DFT results

| Formula | Symmetry | System | Functional | Remark | Result |
|---|---|---|---|---|---|
| Rh2Fe4Y3Ge2Si4 | I4/mmm, #139 | double counting: fixed, bands: pbesol, kelvin: 600 | PBEsol+DMFT at 600 K with a fixed double counting | - | spectral weight on magnetic ions normalised to the total at the poorer edge of the DMFT energy gap, assigned 0 if there is no gap or a broad band sets it 0.00 % |
| NbTaSi2C4 | P3m1, #156 | - | PBEsol+DMFT | - | maximum PM-phase persistent d-shell moment 0.087 μB; largest instantaneous d-electron local moment 1.620 μB; QP mass enhancement 1.034 |
| Cs2CuScCl6 | Fm-3m | - | r2SCAN+rVV10 | - | energy above the hull (EAH) 23 meV atom⁻¹; E_coh 3.91 eV atom⁻¹; ρ_calc 3.80 g/cm³ |
| (103) RhNbBaAs2 surface | I-4m2, #119 | terminated by a half layer of Rh over As | r2SCAN | - | electron work function 3.6 eV |
| AlNiTa | Cmcm, #63 | - | r2SCAN | - | volume 14 Å^3/atom |
| Pd2Sr2Ge | Fdd2, #43 | - | r2SCAN | - | CIELAB lightness L* 77; a* value 2; CIE b* 9; chroma C* 9 |
| SrCaPt2 | P-6m2 | - | r2SCAN | - | ⟨ε_2^inter⟩ (800–2500 nm) 8.0 |
| CdTl3Cs3Cl8 | R-3m, #166 | - | r2SCAN+rVV10 | - | energy above the hull (EAH) 69 meV atom⁻¹; E_coh 3.08 eV atom⁻¹; ρ_calc 4.20 g/cm³; DFT+SOC formation energy -1.629 eV atom⁻¹ |
| Li2O2 | C2/m | (001) surface, ending in Li over O, from the bulk band edges | r2SCAN | - | surface EA 1.1 eV |
| Na2HPO4·H2O | P-1, #2 | - | r2SCAN | without LO-TO splitting | highest phonon wavenumber at q = 0 (without LO–TO splitting) 3480 1/cm |
| Cd3Zn3S2Te4 | P3m1 | - | Stillinger-Weber (force field) | - | volume 28 Å^3/atom |
| Sr2CoScPO3 | P4/nmm | - | HSE06 | - | highest Co on-site moment magnitude within atom-centered spheres 0.90 μB |